- KRuIrO6 (P312): hybrid DFT (HSE06) calculated Eg 1.37 eV
- Ba4Ir6O19 (I23): DFT (r2SCAN) (remark: may be too low, without LO-TO splitting) largest phonon frequency in the Brillouin zone 704 cm⁻¹
- Zn₂SnSiSb₄ (No. 82): DFT (r2SCAN) phonon thermal conductivity κph in the direction where it is highest, from the Boltzmann equation with r2SCAN at 300 K 12.90 W/(m·K)
- SnGe₇C₄ (No. 156), uniaxial strain ∥ [112̄0]: +1%: hybrid DFT (HSE06) V/N 15.9 Å³/atom
- Rb2HfTeS2 (Cmcm): hybrid DFT (HSE06) calculated Eg^dir 2.19 eV, calculated Eg^SOC 2.14 eV, calculated min. direct gap (incl. SOC) 2.14 eV
- La2Ti4PdRh3 (Amm2): DFT (PBEsol) (remark: doubtful: it relaxed to a cell whose proportions differ from the given one's by over 8%) V/N 19.5 Å³/atom
- amorphous Zr0.9Hf0.1O1.71N0.19 on AlGaAs2: r²SCAN with hybrid band edges (remark: a learned potential made the glass; this method failed its lab check) conduction band offset (CBO, Zr₀.₉Hf₀.₁O₁.₇₁N₀.₁₉ minus AlGaAs₂) 0.636 eV, valence band offset (VBO, barrier for holes from AlGaAs₂ into Zr₀.₉Hf₀.₁O₁.₇₁N₀.₁₉) 2.348 eV
- V₂MnCoIr₂Ga₂ (No. 115): DFT (r2SCAN) magnetic polarization J 0.011 T, spin polarization at the Fermi level 40 %
- La2RhPdZn (P21/m): DFT (r2SCAN) formation enthalpy -0.72 eV per atom
- Sr2HoSbO6 (P21/c): DFT (r2SCAN) (remark: 4f levels left out) energy above the convex hull 0.0 meV per atom, crystal density 6.64 g/cm³, SOC-corrected formation energy -2.959 eV per atom; vs expt.: Sr2HoSbO6 (tetragonal): density 6.69 g/cm³
- Mo₃CrRh₆ (No. 11): DFT (r2SCAN) mean atoms-in-molecules (AIM) charge on Mo 0.79 e, mean atoms-in-molecules (AIM) charge on Cr 0.81 e, mean atoms-in-molecules (AIM) charge on Rh -0.53 e
- AgMgGaTe3 (Cm): Boltzmann equation in r²SCAN off-diagonal fraction κOD/κL at 300 K (BTE, r2SCAN) 2.66 %, highest-to-lowest directional ratio of lattice thermal conductivity κl at 300 K obtained by solving the BTE with r2SCAN force constants 1.41, minimum principal component of κph(300 K) from the BTE at the r²SCAN level 1.91 W/(m·K), ⟨Γ/ω⟩ (phonon BTE, r2SCAN, 300 K) 2.46 %, directionally averaged lattice thermal conductivity κL at 300 K from the r2SCAN phonon BTE 2.20 W/(m·K), average lattice thermal conductivity at 300 K for a grain size of 20 nm (r2SCAN) 0.781 W/(m·K)
- InSnMoO6 (P42nm), at 600 K: r²SCAN+U frequency at 50% cumulative lattice thermal conductivity for 100 nm grains 96 cm⁻¹, frequency at 90% cumulative lattice thermal conductivity for 100 nm grains 226 cm⁻¹
- divanadium nitride (No. 58): DFT (PBEsol) minimum optical phonon frequency ω_min at the Γ point (imaginary modes negative) 202.0 cm⁻¹
- YVN₂ (No. 194): DFT (PBEsol) Hill-averaged shear modulus GH 152.0 GPa, Hill Young's modulus EH 374.9 GPa, C11 403.3 GPa, C12 134.2 GPa, C13 126.6 GPa, C33 543.3 GPa
- Tl4CeSe4 (C2/m): r²SCAN+rVV10 shifted to the HSE06 gap calculated optical absorption onset relative to Eg 0.52 eV, direct absorption edge (α = 10 μm⁻¹) 2.26 eV, absorption coefficient at 589 nm from direct transitions 7.9 per μm, η_max of an ideal 0.5 μm thick solar cell (direct transitions only) 18.8 %
- ScPd2Pt (P4/mmm): DFT (r2SCAN) NN Pd–Pt separation 2.81 Å, NN Sc–Pd separation 2.81 Å
- NiIrSi (No. 62), (210) surface plane, spin-unpolarized: DFT (r2SCAN) E_surf 1.87 J/m2
- InHfTe2 (P-3m1): r²SCAN+rVV10 number of 5p electrons per tellurium atom in filled states 4.3, normalized first moment of the occupied Te 5p projected density of states about EF -3.64 eV
- Ge2SiS4 (P21/c), Ge on Si's site: r²SCAN+rVV10 with HSE06 band edges PL FWHM (300 K, hole capture, initial charge -2) 0.44 eV
- Co3Si4 (Pnma): DFT (r2SCAN) colour parameter L* 74, CIE 1976 a* coordinate 2, CIE 1976 b* coordinate 2, CIE 1976 a,b chroma 3
- LaAuOSe (No. 67): r²SCAN shifted to the HSE06 gap calculated optical absorption onset relative to Eg 0.31 eV, direct absorption edge (α = 10 μm⁻¹) 2.84 eV, absorption coefficient at 589 nm from direct transitions 3.7 per μm, η_max of an ideal 0.5 μm thick solar cell (direct transitions only) 19.7 %
- Ca3Al2N4 (C2/c), electrons: r²SCAN with spin–orbit coupling thermoelectric power (TEP) at 900 K with doping of 1e+18 per cubic centimetre -674 μV/K, thermoelectric power (TEP) at 900 K with doping of 1e+19 per cubic centimetre -476 μV/K, thermoelectric power (TEP) at 900 K with doping of 1e+20 per cubic centimetre -281 μV/K, thermoelectric power (TEP) at 900 K with doping of 1e+21 per cubic centimetre -110 μV/K
- LaAuGa (No. 62): DFT (r2SCAN) V/N 23.3 Å³/atom
- CaAu₂Zn₆ (No. 123): DFT (r2SCAN) Ca 3d contribution to N(EF) in states per eV per Ca atom 0.35, Au 5d contribution to N(EF) in states per eV per Au atom 0.064, Zn 3d contribution to N(EF) in states per eV per Zn atom 0.006
- Ba₂PtIn₇ (No. 115): DFT (r2SCAN) reflectance at a wavelength of 450 nm 59 %, reflectance at a wavelength of 550 nm 59 %, reflectance at a wavelength of 633 nm 61 %, reflectance at a wavelength of 650 nm 61 %
- Tl3SbS3 (R3m), Sb vacancy: r²SCAN+rVV10 with HSE06 band edges (remark: further charges may be stable) (2+/+) level relative to the valence band maximum 0.26 eV, (2+/+) level's depth below the conduction band minimum 1.68 eV, (+/-) level relative to the valence band maximum 0.96 eV, (+/-) level's depth below the conduction band minimum 0.97 eV, (-/3-) level relative to the valence band maximum 1.32 eV, (-/3-) level's depth below the conduction band minimum 0.61 eV
- Tl₂Ni(CN)₄ (No. 14): DFT (r2SCAN) me* along b 0.38 m0, conduction-band effective mass along a 1.3 m0, effective electron mass along c* 16 m0
- Cs₂NaVCl₆ (No. 225): r²SCAN+U+rVV10 vibrational Helmholtz energy A_vib at 50 K 26 meV per atom, vibrational Helmholtz energy A_vib at 100 K 20 meV per atom, vibrational Helmholtz energy A_vib at 200 K -4 meV per atom, vibrational Helmholtz energy A_vib at 298 K -39 meV per atom, vibrational Helmholtz energy A_vib at 600 K -191 meV per atom, vibrational Helmholtz energy A_vib at 1000 K -451 meV per atom
- LaAgSe₂ (No. 113): r²SCAN+rVV10 ratio of bulk modulus to shear modulus 2.85, vl 3.64 km s⁻¹, sound velocity vT (shear mode) 1.78 km s⁻¹, Debye sound velocity vD 2.00 km s⁻¹, θD 197 K, glass limit of κ_lat 0.44 W/(m·K)
- Li₄Ba₂Ca₂SbAs₃ (No. 8): DFT (PBEsol) (remark: doubtful: it relaxed to a cell whose proportions differ from the given one's by over 8%) formation enthalpy -1.02 eV per atom
- CsTaB₂O₆ (No. 31), N_O, 2a site (0, 0.48, 0.74), most favorable growth conditions for the defect: r²SCAN with HSE06 band edges E_form (EF at midgap) 2.44 eV